{"compound": "orthorhombic MnFe2PdNi2", "space_group": "Pmmm, No. 47", "method": "PBEsol", "longest distance from Pd to its first shell of neighbours [Å]": 2.601}